First-principles data

At the rev-vdW-DF2 level, Y2C3I [C2/m] shows a unit cell volume of 455.3 Å³ and a number of formula units Z of 4.

At the DFT-PBEsol level, AcLi$_{3}$As$_{2}$ [P$\bar{3}$m1] shows a unit cell volume (6 atoms) of 119.2 Å³ and a volume per atom of 19.87 Å³.

According to DFT-r2SCAN, Zr$_{23}$PtN$_{12}$ [Pmm2] has a unit cell volume (Z = 1) of 576.0 Å³.

At the DFT-HSE06 level, NbP [Pnma] shows a unit cell volume (Z = 4) of 128.3 Å³.

According to DFT-r2SCAN, PdPt$_{4}$La [P6/mmm] has a unit cell volume (12 atoms) of 223.1 Å³.

At the PET-MAD-S 1.6 (machine-learned potential) level, GeCSi$_{6}$ [Cm] shows a unit cell volume of 281.9 Å³ and a number of atoms in the cell of 16.

According to r²SCAN+rVV10, CrLiCs$_{2}$I$_{6}$ [P$\bar{3}$m1] has a unit cell volume (10 atoms) of 381.7 Å³.

At the mBEEF level, BaSr3Mg2AsP3 [Cm] shows a unit cell volume (20 atoms) of 569.2 Å³.